## Ag6HfF12 (R-3)
r2SCAN results
formation energy relative to the convex hull: 28 meV atom⁻¹
cohesive energy: 3.77 eV atom⁻¹
DOS at the Fermi level: 0.46 per eV per atom
γ_bare: 20.5 mJ/(mol K²)
ρ: 6.03 g/cm3
ΔH_f (incl. SOC): -1.971 eV atom⁻¹

## ordered Mg0.25Hg0.25Zn0.5S (I-42m, no. 121)
r2SCAN results
S_vib(50 K): 9.4 J/(mol K)
S_vib(100 K): 22.8 J/(mol K)
S_vib(200 K): 46.4 J/(mol K)
S_vib(298 K): 63.6 J/(mol K)
S_vib(600 K): 96.6 J/(mol K)
S_vib(1000 K): 121.6 J/(mol K)

## InPt6Sc (P4/mmm, no. 123)
r2SCAN results
formation energy relative to the convex hull: 0.0 meV atom⁻¹
cohesive energy: 5.86 eV atom⁻¹
DOS at the Fermi level: 0.69 per eV per atom
γ_bare: 12.96 mJ/(mol K²)
ρ: 17.3 g/cm3
ΔH_f (incl. SOC): -0.758 eV atom⁻¹

## Zr2Pd3Cu (P4mm)
r2SCAN results
formation energy relative to the convex hull: 0.0 meV atom⁻¹
cohesive energy: 5.26 eV atom⁻¹
DOS at the Fermi level: 0.30 per eV per atom
γ_bare: 4.26 mJ/(mol K²)
ρ: 9.34 g/cm3

## IrMgGd2O6 (P2_1/c, no. 14)
r2SCAN results
S_vib(50 K): 16 J/(mol K)
S_vib(100 K): 55 J/(mol K)
S_vib(200 K): 137 J/(mol K)
S_vib(298 K): 209 J/(mol K)
S_vib(600 K): 361 J/(mol K)
S_vib(1000 K): 484 J/(mol K)

## CuPmLa2S5 (Cmc2_1, no. 36)
r2SCAN results
formation energy relative to the convex hull: 21 meV atom⁻¹
DOS at the Fermi level: 0.02 per eV per atom
γ_bare: 0.45 mJ/(mol K²)
ρ: 5.27 g/cm3

## Ca2MnVO6 (P-1)
r2SCAN+U results
formation energy relative to the convex hull: 68 meV atom⁻¹
DOS at the Fermi level: 0.016 per eV per atom
γ_bare: 0.4 mJ/(mol K²)
ρ: 4.31 g/cm3

## A15 Mo3Si (Pm-3n)
PBEsol+DMFT results
linear specific heat coefficient γ: 4.932 mJ/(mol K²)